Calculated properties

compound, symmetry, functional, remark, total spin moment [μB per formula unit]
Mg2NiHg, Fm-3m, HSE06 hybrid DFT, -, 0.00
KCo2Mg9, P6/mmm, DFT (PBEsol), -, 0.27
erniggliite (Tl2SnAs2S6), -, r2SCAN+rVV10, -, 0.00
RhTaO4, I4_1md, r2SCAN meta-GGA, -, 0.00
ScAlTe2Cl2, P3m1, r2SCAN+D4, -, 0.00
SrLaTi2O6, I-42m, r2SCAN+U, -, 1.0
Sr2WO5, P21/m, r2SCAN meta-GGA, -, 0.00
Ba2FeMoO6, P4/mmm, PW91, -, 3.9
ScCo8Ru8InAl14, P-4m2, r2SCAN meta-GGA, -, 0.00
Ag2SiSe3, P2_1/c, r2SCAN meta-GGA, -, 0.00
Rb4Tl2PbHg8CdS16, F222, r2SCAN+rVV10, -, 0.00
Sr3CoCrO6, R-3c, r2SCAN meta-GGA, another spin order may be lower, 2.99
SrYCo4O7, C2, PBE+U, -, 0.00
Mn4NbPtC2, Immm, r2SCAN meta-GGA, another spin order may be lower, 5.44
Rb2TeO2F4, I4/mmm, r2SCAN+rVV10, -, 0.00
AgAlSnSe4, I-4, r2SCAN+rVV10, -, 0.00